monoclinic Cs5Se4Th (C2/m); r2SCAN+rVV10; energy above the ground-state hull: 88 meV/atom; crystal binding energy relative to isolated atoms: 3.53 eV/atom; N(EF): 0.20 per eV per atom; band value of the electronic specific heat coefficient: 4.7 mJ/(mol K²); D_calc: 4.34 g/cc; ΔHf (incl. SOC): -1.427 eV/atom
orthorhombic AuBZr (Cmcm); r²SCAN; energy above the ground-state hull: 75 meV/atom; crystal binding energy relative to isolated atoms: 5.88 eV/atom; N(EF): 0.25 per eV per atom; band value of the electronic specific heat coefficient: 1.80 mJ/(mol K²); D_calc: 11.47 g/cc; ΔHf (incl. SOC): -0.790 eV/atom
tetragonal Ca2Ga4Pd3Zn (P-4m2); r²SCAN; energy above the ground-state hull: 35 meV/atom; crystal binding energy relative to isolated atoms: 3.59 eV/atom; N(EF): 0.46 per eV per atom; band value of the electronic specific heat coefficient: 10.9 mJ/(mol K²); D_calc: 6.53 g/cc
Y3Ru2Ag (P4/mmm); r²SCAN; energy above the ground-state hull: 0.0 meV/atom; crystal binding energy relative to isolated atoms: 5.01 eV/atom; N(EF): 0.46 per eV per atom; band value of the electronic specific heat coefficient: 6.48 mJ/(mol K²); D_calc: 7.60 g/cc
tetragonal Ca3Sn12Y (P4/mmm); r²SCAN; energy above the ground-state hull: 56 meV/atom; crystal binding energy relative to isolated atoms: 3.47 eV/atom; N(EF): 0.37 per eV per atom; band value of the electronic specific heat coefficient: 13.9 mJ/(mol K²); D_calc: 6.42 g/cc; ΔHf (incl. SOC): -0.370 eV/atom
tetragonal Ga5Ir4Pt (P4/mmm); r²SCAN; energy above the ground-state hull: 43 meV/atom; crystal binding energy relative to isolated atoms: 5.29 eV/atom; N(EF): 0.22 per eV per atom; band value of the electronic specific heat coefficient: 5.2 mJ/(mol K²); D_calc: 15.48 g/cc; ΔHf (incl. SOC): -0.421 eV/atom
Sr2Pt12Ge7 (P-6); r²SCAN; energy above the ground-state hull: 23 meV/atom; crystal binding energy relative to isolated atoms: 5.32 eV/atom; N(EF): 0.37 per eV per atom; band value of the electronic specific heat coefficient: 18.3 mJ/(mol K²); D_calc: 13.92 g/cc; ΔHf (incl. SOC): -0.575 eV/atom
tetragonal Rh3Sc2Y (P4/mmm); r²SCAN; energy above the ground-state hull: 25 meV/atom; crystal binding energy relative to isolated atoms: 5.73 eV/atom; N(EF): 0.35 per eV per atom; band value of the electronic specific heat coefficient: 4.98 mJ/(mol K²); D_calc: 7.65 g/cc
NiMn2Te4 (C2/m); r²SCAN; energy above the ground-state hull: 85 meV/atom; crystal binding energy relative to isolated atoms: 3.24 eV/atom; N(EF): 0.35 per eV per atom; band value of the electronic specific heat coefficient: 5.74 mJ/(mol K²); D_calc: 6.79 g/cc; ΔHf (incl. SOC): -0.356 eV/atom
orthorhombic CuLa2Mg4Ru (Amm2); r²SCAN; energy above the ground-state hull: 4 meV/atom; crystal binding energy relative to isolated atoms: 3.30 eV/atom; N(EF): 0.72 per eV per atom; band value of the electronic specific heat coefficient: 13.60 mJ/(mol K²); D_calc: 4.80 g/cc
Pd3Pt2In2 (C2/m); r²SCAN; energy above the ground-state hull: 50 meV/atom; crystal binding energy relative to isolated atoms: 4.52 eV/atom; N(EF): 0.38 per eV per atom; band value of the electronic specific heat coefficient: 6.30 mJ/(mol K²); D_calc: 13.65 g/cc; ΔHf (incl. SOC): -0.441 eV/atom
Mg4TaPd5 (P4/mmm); r²SCAN; energy above the ground-state hull: 40 meV/atom; crystal binding energy relative to isolated atoms: 4.14 eV/atom; N(EF): 0.36 per eV per atom; band value of the electronic specific heat coefficient: 8.6 mJ/(mol K²); D_calc: 8.56 g/cc; ΔHf (incl. SOC): -0.605 eV/atom